Calculated properties

Task: estimate the DFT-r2SCAN result for IrKAsO6 [P312].
Answer: net moment 0.00 μB/formula unit

Q: What does DFT-r2SCAN give for Fe3Sr2O4Cl2 [I4/mmm]?
A: The net moment is 0.00 μB/formula unit.

Task: estimate the DFT-r2SCAN result for In3Ca2Sr2Na3O10 [C2/m].
Answer: total magnetic moment 0.00 μB/formula unit

Q: What does HSEsol give for Ni5PtCoFe [Pmm2] (remark: another spin order may be lower)?
A: The magnetic moment is 9.60 μB per formula unit.

Task: estimate the LDA+U result for pyrochroite H2MnO2 (remark: not the ground state).
Answer: net moment 5.0 μB/formula unit

Task: estimate the HSEsol result for Ga8Zn12Cd3PbAg8S32 [P1].
Answer: net moment per formula unit 0.00 μB

Q: What does r²SCAN+rVV10 give for SrCu [R-3m]?
A: The total magnetic moment per formula unit is 0.00 μB.

Task: estimate the DFT-r2SCAN result for RuSrSi [P2_13].
Answer: total spin moment 0.00 μB/formula unit

Q: What does DFT-r2SCAN give for NbTiCN [P4/mmm]?
A: The total spin moment is 0.00 μB per formula unit.

Q: What does DFT-PBE give for NbVC2 [P-6m2] (remark: another spin order may be lower)?
A: The magnetic moment is 0.67 μB/formula unit.

Q: What does r²SCANh give for PaTlO3 [Pm-3m]?
A: The net moment is 0.00 μB per formula unit.

Task: estimate the DFT-r2SCAN result for Cr2Ti4CN [P-3m1] (remark: another spin order may be lower).
Answer: magnetic moment 4.48 μB per formula unit

Q: What does DFT-PBEsol give for awaruite (FeNi3)?
A: The magnetic moment is 4.71 μB/formula unit.

Q: What does DFT-r2SCAN give for TiVPt6 [P4/mmm]?
A: The magnetic moment is 1.61 μB per formula unit.

Q: What does optPBE-vdW give for EuLi2GeS4 [I-42m] (remark: other calculations of this phase find no net moment)?
A: The total magnetic moment is 6.99 μB per formula unit.

Task: estimate the DFT-r2SCAN result for CdGa2O2 [P-3m1].
Answer: net moment 0.00 μB per formula unit

Q: What does DFT-PBE give for Cr6InP4 [P-6m2] (remark: another spin order may be lower)?
A: The total magnetic moment per formula unit is 1.85 μB.

Task: estimate the DFT-r2SCAN result for BeRb2O2 [I4/mmm].
Answer: net magnetic moment per formula unit 0.00 μB

Q: What does r²SCAN+rVV10 give for Cs2TiTe3 [Cmcm]?
A: The net magnetic moment per formula unit is 0.00 μB.

Q: What does DFT-PBEsol give for GdRbSeS [P2/m] (remark: another spin order may be lower)?
A: The net moment is 7.0 μB per formula unit.

Q: What does r²SCAN+rVV10 give for zincblende CoC?
A: The magnetic moment is 0.00 μB per formula unit.

Q: What does optB86b-vdW give for Ni2VSi2 [I4/mmm] (remark: another spin order may be lower)?
A: The total magnetic moment is 0.96 μB per formula unit.

Q: What does DFT-r2SCAN give for AlGd2Ge2H [P4/mbm]?
A: The magnetic moment is 0.00 μB per formula unit.

Task: estimate the DFT-r2SCAN result for TiAl [R-3m] (remark: the magnetic order is undecided).
Answer: magnetic moment 0.00 μB/formula unit

Q: What does r²SCANh give for Ag8Hf3SnP8O32 [P-1]?
A: The magnetic moment is 0.00 μB/formula unit.

Q: What does DFT-r2SCAN give for Ba2B5O9Cl [Cc]?
A: The magnetic moment is 0.00 μB/formula unit.

Q: What does DFT-HSE06 give for PdSeO4 [C2/c]?
A: The total magnetic moment per formula unit is 0.00 μB.

Q: What does DFT (LDA) give for VTiO4 [I-4m2]?
A: The magnetic moment per formula unit is 0.97 μB.

Q: What does r²SCANh give for Mg3In28CrN32 [P3m1]?
A: The magnetic moment is 0.00 μB per formula unit.

Q: What does DFT-r2SCAN give for CrFeBaF7 [C2/c]?
A: The magnetic moment is 0.00 μB/formula unit.

Task: estimate the DFT-r2SCAN result for AlY4 [I4/m].
Answer: total spin moment per formula unit 0.00 μB

Q: What does DFT-HSE06 give for NbRuSr2O6 [P4/mmm]?
A: The net moment per formula unit is 1.12 μB.